Simulation summary

[r2SCAN] CuAlTe2 (I-42d, no. 122): unit-cell volume (16 atoms) = 438.6 Å³
[r2SCAN] TlCdAsTe3 (R3m, no. 160): conventional cell volume (hexagonal axes, 18 atoms) = 590.9 Å³
[r2SCAN] LaMgIn4O8 (R3m, no. 160): cell volume (hexagonal axes) = 596.0 Å³, number of atoms in the cell = 42
[MS2] Ga2AlAsSb2 (Cm, no. 8): cell volume V = 642.6 Å³, number of formula units Z = 4